DFT results

hexagonal C3ScW2 in No. 194 | r2SCAN meta-GGA | cell volume V (Z = 2): 129.1 Å³
orthorhombic As2Rb2Zr in No. 72 | HSE06 hybrid DFT | cell volume V (Z = 4): 747.0 Å³
monoclinic AuLuSe2 in No. 13 | r²SCAN+rVV10 | cell volume V: 198.9 Å³ | number of atoms in the cell: 8 | volume per atom: 24.86 Å³
WC-type molybdenum phosphide | PBE+D2 | cell volume V: 28.75 Å³ | number of formula units Z: 1
tetragonal LaO4RbTi in No. 129 | r²SCAN+rVV10 | cell volume V (Z = 2): 204.7 Å³
tetragonal Co4CrGa3 in No. 123 | OFR2 | cell volume V: 90.70 Å³ | number of formula units Z: 1
tetragonal calcium selenogallate in No. 111 | GGA-PBEsol | cell volume V: 198.3 Å³ | number of formula units Z: 1
HfZrO4 in P-4m2 | GGA-PBEsol | cell volume V: 65.64 Å³ | number of atoms in the cell: 6
orthorhombic Al3Ni5 in No. 55 | r²SCAN+rVV10 | cell volume V: 180.2 Å³ | number of atoms in the cell: 16 | volume per atom: 11.26 Å³
Ca5LaMg6 in Immm | r2SCAN meta-GGA | cell volume V (Z = 2): 755.0 Å³
trigonal silver hexafluorotitanate in No. 162 | PET-MAD-S 1.6+D3(BJ) (machine-learned potential) | cell volume V (Z = 1): 127.7 Å³ | volume per atom: 14.18 Å³
Nd4GaTe3 in P2/c | r²SCAN+rVV10 | cell volume V (Z = 2): 498.7 Å³
orthorhombic rubidium difluorophosphate in No. 62 | r2SCAN meta-GGA | cell volume V: 402.2 Å³ | number of atoms in the cell: 24 | volume per atom: 16.76 Å³
orthorhombic CGaV3 in No. 63 | r2SCAN meta-GGA | cell volume V (Z = 4): 239.8 Å³
rhombohedral Se2SnSr in No. 166 | PET-MAD-S 1.6 (machine-learned potential) | cell volume V (hexagonal axes, Z = 3): 352.6 Å³
monoclinic GePd2Si in No. 11 | GGA-PBE | cell volume V: 126.9 Å³ | number of formula units Z: 2
Zr2S3Te in P3m1 | PBE+D3(BJ) | cell volume V: 139.9 Å³ | number of formula units Z: 1 | volume per atom: 23.32 Å³
orthorhombic LaPtYZn in No. 38 | HSE06 hybrid DFT | cell volume V: 198.3 Å³ | number of formula units Z: 2
AlB2-type thorium disilicide | B3LYP | cell volume V (Z = 1): 63.39 Å³ | volume per atom: 21.13 Å³
orthorhombic cadmium metatantalate in No. 44 | GAM | cell volume V: 239.8 Å³ | number of atoms in the cell: 18
Zr3Pt3Ge2C in I-4m2 | rev-vdW-DF2 | cell volume V (18 atoms): 338.2 Å³
Ga3AlO6 in Cm | MACE-MPA-0 (machine-learned potential) | cell volume V (20 atoms): 213.2 Å³
SrPbTi2O6 in P4/mmm | GGA-PBEsol | cell volume V: 119.3 Å³ | number of atoms in the cell: 10 | volume per atom: 11.93 Å³
rhombohedral Br6Rb3Y in No. 148 | r²SCAN+rVV10 | cell volume V (hexagonal axes, 30 atoms): 1186 Å³